Crystal & Symmetry & Theory & Result \\
\hline
hexagonal ZrSn2 & P6_222 & r2SCAN & interband ε_2 at 3 eV 17; interband ε_2 at 5 eV 16 \\
rhombohedral Ti5Sn2N3 & R-3m & r2SCAN & interband ε_2 at 0.5 eV 75; interband ε_2 at 0.75 eV 67; interband ε_2 at 1 eV 43; interband ε_2 at 1.25 eV 36; interband ε_2 at 1.5 eV 22; interband ε_2 at 2 eV 19 \\
tetragonal Nb2Pd9Ga & P4/mmm & r2SCAN & interband ε_2 at 0.5 eV 35; interband ε_2 at 0.75 eV 31; interband ε_2 at 1 eV 36; interband ε_2 at 1.25 eV 40; interband ε_2 at 1.5 eV 45; interband ε_2 at 2 eV 41 \\
BaRhSn & P4/nmm & r2SCAN & interband ε_2 at 0.5 eV 9.9; interband ε_2 at 0.75 eV 9.0; interband ε_2 at 1 eV 12; interband ε_2 at 1.25 eV 23; interband ε_2 at 1.5 eV 24; interband ε_2 at 2 eV 10 \\